Simulation summary

Ag2ScSbO5 (space group #5) / r2SCAN+rVV10 / enthalpy of formation -1.67 eV per atom
spinel cadmium thioindate / vdW-DF3-opt2 / enthalpy of formation -0.65 eV per atom
AgCd2GaO4 (space group #121) / r²SCAN / enthalpy of formation -1.25 eV per atom
SrAlSi5O2N7 (space group #1) / r²SCAN / enthalpy of formation -1.75 eV per atom
nickel(II) selenite (space group #62) / r2SCAN+U / enthalpy of formation -1.07 eV per atom; vs lab value: NiSeO3 (phase not stated): formation enthalpy -135.6 kcal/mol (298 K)
SrBiF5 (space group #15) / MS2 (remark: doubtful: it includes the strain energy of another functional's geometry) / enthalpy of formation -2.97 eV per atom
CeNi2Al3 (space group #191) / AM05 / enthalpy of formation -0.57 eV per atom
KUO2(CO3) (space group P63/mmc) / r2SCAN+U / enthalpy of formation -2.58 eV per atom
Li4NCl (space group #166) / r²SCAN / enthalpy of formation -1.01 eV per atom
magnesium telluride (space group #164) / RPA@r2SCAN / enthalpy of formation -1.03 eV per atom; vs lab value: MgTe (wurtzite, P63mc): formation enthalpy -209.2 kJ/mol, or -1.084 eV/atom (298 K)
antifluorite dipotassium monoxide / r2SCAN+D4 / enthalpy of formation -1.19 eV per atom; vs lab value: formation enthalpy -1.249 eV/atom (298 K)
ScPt5Si (space group P4/mmm) / rev-vdW-DF2 (remark: doubtful: it includes the strain energy of another functional's geometry) / enthalpy of formation -0.94 eV per atom
SnGe3Si6 (space group Imm2) / PET-OMAD-S (machine-learned potential) / enthalpy of formation 0.04 eV per atom
Li3Mn2SiTe6 (space group #5) / r²SCAN / enthalpy of formation -0.61 eV per atom
Sr2Ca2Pt3 (space group #166) / r²SCAN / enthalpy of formation -0.84 eV per atom
Y5SnTe5 (space group C2/m) / r2SCAN+rVV10 / enthalpy of formation -1.56 eV per atom